{"formula": "CaAg2Ge2", "sg": "I4/mmm", "case": "+2% uniaxial strain along [110], other dimensions held", "xc": "r²SCAN", "minimum optical phonon frequency ω_min at the Γ point (imaginary modes negative) [1/cm]": 57.68}
{"formula": "RbGaH", "sg": "R-3m", "xc": "PBEsol", "minimum optical phonon frequency ω_min at the Γ point (imaginary modes negative) [1/cm]": 77.36}
{"formula": "Hf2PtSe6", "sg": "No. 164", "case": "lattice parameters set to Hf2PtS6 values", "xc": "optB88-vdW", "minimum optical phonon frequency ω_min at the Γ point (imaginary modes negative) [1/cm]": 28.01}
{"formula": "L12 PtNi3", "sg": "No. 221", "xc": "PBEsol", "minimum optical phonon frequency ω_min at the Γ point (imaginary modes negative) [1/cm]": 160.1}
{"formula": "Ba2HfS2Se2", "sg": "I4/mmm", "case": "+2.4% biaxial strain in the (001) plane", "xc": "PBEsol", "minimum optical phonon frequency ω_min at the Γ point (imaginary modes negative) [1/cm]": 42.14}
{"formula": "HfTiAl2", "sg": "No. 123", "case": "applied [001]–[110] shear of +1.5%", "xc": "HSE06", "minimum optical phonon frequency ω_min at the Γ point (imaginary modes negative) [1/cm]": 217.0}
{"formula": "GeSi3", "sg": "No. 8", "xc": "GFN1-xTB (tight binding)", "minimum optical phonon frequency ω_min at the Γ point (imaginary modes negative) [1/cm]": 72.99}
{"formula": "NaAgHgGeSSe3", "sg": "P1", "case": "-2% biaxial strain in the (010) plane", "xc": "PBEsol", "minimum optical phonon frequency ω_min at the Γ point (imaginary modes negative) [1/cm]": 26.30}
{"formula": "Y2RuSi", "sg": "No. 38", "xc": "MACE-MPA-0 (machine-learned potential)", "minimum optical phonon frequency ω_min at the Γ point (imaginary modes negative) [1/cm]": 100.2}
{"formula": "MgBi2Te4", "sg": "No. 166", "case": "applied [0001]–[1-100] shear of +2.4%", "xc": "SevenNet-l3i5+D3(BJ) (machine-learned potential)", "minimum optical phonon frequency ω_min at the Γ point (imaginary modes negative) [1/cm]": 30.30}
{"formula": "SrRh2As2", "sg": "I4/mmm", "xc": "HSE06", "minimum optical phonon frequency ω_min at the Γ point (imaginary modes negative) [1/cm]": 97.12}
{"formula": "TlHF2", "sg": "No. 194", "xc": "PBEsol", "minimum optical phonon frequency ω_min at the Γ point (imaginary modes negative) [1/cm]": 12.91, "average high-frequency dielectric constant": 2.470, "static refractive index n(0) averaged over directions": 1.572, "n_e − n_o": -0.025}
{"formula": "discandium carbide (Sc2C)", "sg": "No. 164", "xc": "PET-OMat-S (machine-learned potential)", "minimum optical phonon frequency ω_min at the Γ point (imaginary modes negative) [1/cm]": 198.3}
{"formula": "Cs2ScAlTe4", "sg": "No. 5", "case": "(001) biaxial strain, ε = +1%", "xc": "r²SCAN", "minimum optical phonon frequency ω_min at the Γ point (imaginary modes negative) [1/cm]": 22.10, "average high-frequency dielectric constant": 4.247, "static refractive index n(0) averaged over directions": 2.061}
{"formula": "W2NiAl3", "sg": "R-3m", "xc": "r²SCAN", "minimum optical phonon frequency ω_min at the Γ point (imaginary modes negative) [1/cm]": 119.9}
{"formula": "niobium subcarbide (Nb2C)", "sg": "No. 164", "case": "(10-10) biaxial strain, ε = +0.8%", "xc": "r²SCAN", "minimum optical phonon frequency ω_min at the Γ point (imaginary modes negative) [1/cm]": 150.8}
{"formula": "ZrSiO4", "sg": "I41/amd", "case": "+1% biaxial strain in the (110) plane", "xc": "PBEsol", "minimum optical phonon frequency ω_min at the Γ point (imaginary modes negative) [1/cm]": 132.3, "isotropic average of the lattice thermal conductivity tensor at 300 K [W/m·K]": 18.99, "κ_L (⊥ c, 300 K) [W/m·K]": 18.23, "lattice thermal conductivity κ_L along c at 300 K [W/m·K]": 20.52, "isotropic average of the lattice thermal conductivity tensor at 300 K in the absence of isotopic disorder [W/m·K]": 19.31, "observed": "unstrained ZrSiO4 (zircon, I41/amd): thermal conductivity = 6.1 W/(m K) (ceramic), thermal conductivity = 0.0401 W/(cm K) (single crystal, in the basal plane, 318.7 K, natural crystal with some impurity), thermal conductivity = 4.05 W/(m K) (single crystal, along c, 311 K, natural mineral, high vacuum apparatus)"}
{"formula": "CaLaIr", "sg": "No. 156", "case": "lattice parameters set to SrLaIr values", "xc": "HSE06", "minimum optical phonon frequency ω_min at the Γ point (imaginary modes negative) [1/cm]": 79.94}
{"formula": "silver aluminum disulfide (AgAlS2)", "sg": "No. 33", "case": "pressurized to 2 GPa", "xc": "r²SCAN", "minimum optical phonon frequency ω_min at the Γ point (imaginary modes negative) [1/cm]": 34.92, "average high-frequency dielectric constant": 5.283, "static refractive index n(0) averaged over directions": 2.299, "observed": "AgAlS2 (chalcopyrite, I-42d) at ambient pressure: refractive index = 2.3"}
{"formula": "Ba2PbS3", "sg": "No. 164", "xc": "PET-OMAD-S (machine-learned potential)", "minimum optical phonon frequency ω_min at the Γ point (imaginary modes negative) [1/cm]": 35.64}
{"formula": "SiH3I", "sg": "No. 31", "xc": "r2SCAN+D3(BJ)", "minimum optical phonon frequency ω_min at the Γ point (imaginary modes negative) [1/cm]": 32.98}
{"formula": "Cd2Mg5Te7", "sg": "No. 160", "xc": "r²SCAN", "minimum optical phonon frequency ω_min at the Γ point (imaginary modes negative) [1/cm]": 17.94}
{"formula": "Ti4Si3Ge", "sg": "No. 12", "xc": "PBEsol", "minimum optical phonon frequency ω_min at the Γ point (imaginary modes negative) [1/cm]": 90.53}
{"formula": "NbCoGa2", "sg": "No. 123", "case": "-1% uniaxial deformation along [100]", "xc": "r²SCAN", "minimum optical phonon frequency ω_min at the Γ point (imaginary modes negative) [1/cm]": 114.9}
{"formula": "Pd7Co", "sg": "No. 225", "xc": "EAM (force field)", "minimum optical phonon frequency ω_min at the Γ point (imaginary modes negative) [1/cm]": 77.62}
{"formula": "CaTi2O4-type magnesium aluminum oxide", "xc": "PBEsol", "minimum optical phonon frequency ω_min at the Γ point (imaginary modes negative) [1/cm]": 112.1, "average high-frequency dielectric constant": 3.330, "static refractive index n(0) averaged over directions": 1.825, "observed": "MgAl2O4 (Fd-3m): electronic permittivity = 2.95 (square of refractive index, labelled sodium D line); MgAl2O4 (spinel, Fd-3m): refractive index = 1.719 (ceramic, at 546 nm)"}
{"formula": "chalcopyrite copper gallium selenide", "case": "pressurized to 2 GPa", "xc": "r²SCAN", "minimum optical phonon frequency ω_min at the Γ point (imaginary modes negative) [1/cm]": 63.43, "isotropic average of the lattice thermal conductivity tensor at 300 K [W/m·K]": 10.47, "κ_L (⊥ c, 300 K) [W/m·K]": 10.15, "lattice thermal conductivity κ_L along c at 300 K [W/m·K]": 11.13, "isotropic average of the lattice thermal conductivity tensor at 300 K in the absence of isotopic disorder [W/m·K]": 10.59}
{"formula": "GaAl2PSb2", "sg": "No. 156", "case": "(0001) biaxial strain, ε = +2.4%", "xc": "PBEsol", "minimum optical phonon frequency ω_min at the Γ point (imaginary modes negative) [1/cm]": 44.83, "isotropic average of the lattice thermal conductivity tensor at 300 K [W/m·K]": 13.12, "κ_L (⊥ c, 300 K) [W/m·K]": 13.15, "lattice thermal conductivity κ_L along c at 300 K [W/m·K]": 13.05, "isotropic average of the lattice thermal conductivity tensor at 300 K in the absence of isotopic disorder [W/m·K]": 13.32}
{"formula": "Be2Si2P3Sb", "sg": "C2", "xc": "PBEsol", "minimum optical phonon frequency ω_min at the Γ point (imaginary modes negative) [1/cm]": 127.6}
{"formula": "MgLaCuP2", "sg": "No. 156", "case": "(11-20) biaxial strain, ε_∥ = -2.4%, ε_⊥ = 0", "xc": "r²SCAN", "minimum optical phonon frequency ω_min at the Γ point (imaginary modes negative) [1/cm]": 101.6, "average high-frequency dielectric constant": 12.31, "static refractive index n(0) averaged over directions": 3.509}
{"formula": "Ga9NAs8", "sg": "No. 157", "case": "(10-10) biaxial strain, ε = +0.8%", "xc": "r²SCAN", "minimum optical phonon frequency ω_min at the Γ point (imaginary modes negative) [1/cm]": 59.48}
{"formula": "Zn2CdHgS3Se", "sg": "Pm", "case": "-2.4% biaxial strain in the (001) plane", "xc": "PET-OMAD-S (machine-learned potential)", "minimum optical phonon frequency ω_min at the Γ point (imaginary modes negative) [1/cm]": 20.22}